With r2SCAN+rVV10, we obtain for rhombohedral Ge₃Bi₂Se₂Te₄ (#160) a unit cell volume (hexagonal axes, 33 atoms) of 946.7 Å³.

With r2SCAN+rVV10, we obtain for rhombohedral H₆SiC₂P₂O₆ (#148) a unit cell volume (hexagonal axes) of 534.5 Å³ and a number of formula units Z of 3.

With r²SCAN, we obtain for rhombohedral Cd₃Be₂Te₅ (#160) a unit cell volume (hexagonal axes, Z = 3) of 902.7 Å³.

Calculations on Hf4Sn2SiGeO16 (P-4m2) with MACE-MPA-0+D3(BJ) (machine-learned potential) yield a unit cell volume of 295.4 Å³ and a number of formula units Z of 1.

With MS2, we obtain for B3 AlAs a unit cell volume (8 atoms) of 183.7 Å³.

Calculations on monoclinic Li₂ZnAl₂S₅ (#4) with r2SCANh yield a unit cell volume (Z = 2) of 395.0 Å³.

With HSE06+D3, we obtain for BiB3S6 (P63/m) a unit cell volume of 458.0 Å³, a number of atoms in the cell of 20 and a volume per atom of 22.90 Å³.

Calculations on Sr2Al2O5 (P21/c) with r²SCAN yield a unit cell volume (Z = 4) of 491.4 Å³.